## SnGeSiO₆ (space group P312)
TASK results
calculated Eg: 3.98 eV

## SrPd7Bi2P2 (space group C2/m)
DFT-r2SCAN results
zz component of the Sr electric-field-gradient tensor in its principal axis system: 5.52 ×10²¹ V/m²
electric field gradient asymmetry η at the strontium nucleus: 0.55
magnitude of CQ(Sr): 40.7 MHz
position of the highest-frequency peak in the strontium NQR spectrum: 6.62 MHz
zz component of the Bi electric-field-gradient tensor in its principal axis system: -12.9 ×10²¹ V/m²
electric field gradient asymmetry η at the bismuth nucleus: 0.27

## P31c Ge3N4(10-10) on F-43m InAs(110)
r2SCAN+rVV10 with HSE06 band edges results
valence band lineup (Ge₃N₄ measured from InAs): -1.52 eV
conduction band lineup (Ge₃N₄ measured from InAs): 2.01 eV

## intermetallic Zr₅Zn (space group P4/mmm)
DFT-r2SCAN results
nearest-neighbour Zr–Zn distance: 2.91 Å
minimum Zr–Zr interatomic distance: 3.18 Å